CoRh2O4 in Fd-3m, no. 227
functional: MACE-MPA-0 (machine-learned potential)
conventional cell volume: 637.7 Å³
number of formula units Z: 8
volume per atom: 11.39 Å³